According to r2SCAN meta-GGA, GaAu2Cu2 [C2/c] has a rigidity modulus of 27.1 GPa, an elastic modulus (E) of 76.5 GPa, a Poisson coefficient of 0.41, a crystallographic density D_x of 13.4 g/cm3, a bulk modulus B of 142 GPa and a universal elastic anisotropy index of 1.3.
According to evGW0@r²SCAN, RbCsHOCl [P1] (+1.5% equibiaxial strain in (001)) has a calculated band gap of 6.0 eV.
According to r2SCAN meta-GGA, BaHgP2O7 [P-1] has a conduction-band effective mass 4° off the bc-plane normal of 0.40 m_0, an effective electron mass along a direction 4° from [010] of 0.70 m_0 and a conduction-band effective mass normal to the (001) plane of 1.6 m_0.
According to r²SCAN+rVV10 shifted to the HSE06 gap, C14H9ClF2O2S [P-1] has a zero-frequency electronic refractive index of 1.76, a high-frequency dielectric constant ε_∞ of 3.11, a RI at 589 nm of 1.81, a long-wavelength refractive-index anisotropy of 0.272, a refractive-index anisotropy at 589 nm of 0.309 and a constringence of 23.
At the r²SCAN+rVV10 with HSE06 band edges level, a Sr antisite on the Mg site in MgSr2Sb2 [Cmc2_1] (growth conditions giving the lowest defect formation energy) shows a defect formation energy at the valence band maximum (q = 0) of 0.84 eV.
According to r2SCAN meta-GGA, Mo2N (dimolybdenum nitride) [Pmmn] has a D(E_F) of 0.33 per eV per atom.
According to r²SCAN+rVV10, PaBaRbS4 [I4mm] has an average Bader charge of Rb of 0.83 e, an average Bader charge of Ba of 1.56 e, an average Bader charge of Pa of 2.32 e and an average Bader charge of S of -1.18 e.
According to r²SCAN shifted to the HSE06 gap, LiSrScF6 [P-31c] has a direct absorption onset at α = 1 μm⁻¹ of 9.82 eV, a calculated blueshift of the absorption onset from the bandgap of 0.04 eV, a direct absorption onset at α = 10 μm⁻¹ of 9.88 eV, an α at 589 nm (direct transitions only) of 0.00 per μm and a maximum theoretical PV efficiency for a 0.5-micrometer-thick absorber (direct absorption only) of 0.0 %.